Computed values

* MgPd2Ga8 (space group No. 12): DFT-r2SCAN colour CIELAB (L*) 87, colour CIELAB (a*) 0.00, colour CIELAB (b*) -1, colour CIELAB (C*) 1